First-principles data

| crystal | symmetry | system | functional | result | observed |
|---|---|---|---|---|---|
| orthorhombic SnPtTe4 | Imma, no. 74 | - | PET-MAD-S 1.6 (machine-learned potential) | lowest optical-branch frequency at the BZ center (negative for an imaginary mode) 45.35 cm⁻¹ | - |
| orthorhombic CdHg3STe3 | Amm2, no. 38 | (001) biaxial strain, ε = -0.8% | r2SCAN | lowest optical-branch frequency at the BZ center (negative for an imaginary mode) 10.87 cm⁻¹ | - |
| orthorhombic RbNbSe3 | Cmc2_1, no. 36 | - | SevenNet-l3i5 (machine-learned potential) | lowest optical-branch frequency at the BZ center (negative for an imaginary mode) 10.29 cm⁻¹ | - |
| tetragonal Mg2ScZrAu2In2 | P-4m2, no. 115 | - | PBEsol | lowest optical-branch frequency at the BZ center (negative for an imaginary mode) 28.31 cm⁻¹; ab-plane electron-phonon resistivity at room temperature 38.73 uOhm cm; e-ph resistivity at room temperature (I ∥ c) 50.53 uOhm cm; electron-phonon coupling constant λ 0.534; electronic mean free path ℓ at room temperature 4.610 nm | - |
| geikielite (MgTiO3) | R-3, no. 148 | -3.6% strain applied along the [1-100] axis | PBEsol | lowest optical-branch frequency at the BZ center (negative for an imaginary mode) 220.0 cm⁻¹; mean high-frequency relative permittivity 4.744; long-wavelength index of refraction (isotropic average) 2.178 | unstrained MgTiO3 (geikielite (hexagonal), R-3): refractive index = 2.19 (mean index) |
| rhombohedral Hg4MgS4Se | R3m, no. 160 | - | r2SCAN | lowest optical-branch frequency at the BZ center (negative for an imaginary mode) 18.19 cm⁻¹ | - |
| rhombohedral Cd2Fe3Si | R-3m, no. 166 | - | HSE12s | lowest optical-branch frequency at the BZ center (negative for an imaginary mode) 102.6 cm⁻¹ | - |
| rhombohedral LaPt4Al3 | R-3m, no. 166 | (11-20) biaxial strain, ε = +2.25% | PET-OMat-S (machine-learned potential) | lowest optical-branch frequency at the BZ center (negative for an imaginary mode) 56.21 cm⁻¹ | - |
| trigonal TiMoGeC3 | P3m1, no. 156 | (0001) biaxial strain, ε = +0.8% | r2SCAN | lowest optical-branch frequency at the BZ center (negative for an imaginary mode) 65.09 cm⁻¹ | - |
| cubic CaCu4Sn | F-43m, no. 216 | - | MACE-MPA-0 (machine-learned potential) | lowest optical-branch frequency at the BZ center (negative for an imaginary mode) 95.18 cm⁻¹ | - |
| FeNiSi2 | P4/mmm | - | HSE06 | lowest optical-branch frequency at the BZ center (negative for an imaginary mode) 158.1 cm⁻¹ | - |
| tetragonal BaZn2As2 | P4/mmm, no. 123 | - | HSE06 | lowest optical-branch frequency at the BZ center (negative for an imaginary mode) 15.99 cm⁻¹ | - |
| Al7PAs4Sb2 | R3m | - | PBEsol | lowest optical-branch frequency at the BZ center (negative for an imaginary mode) 34.35 cm⁻¹ | - |
| trigonal In2PAs | P3m1, no. 156 | (0001) biaxial strain, ε = -2.4% | PBEsol | lowest optical-branch frequency at the BZ center (negative for an imaginary mode) 34.10 cm⁻¹ | - |
| monoclinic Pb6Bi3IBr2 | C2/m, no. 12 | - | r2SCAN | lowest optical-branch frequency at the BZ center (negative for an imaginary mode) 18.77 cm⁻¹ | - |
| Ti2Pt2Ni2InAl | P-4m2 | at 6 GPa | PBEsol | lowest optical-branch frequency at the BZ center (negative for an imaginary mode) 74.26 cm⁻¹ | - |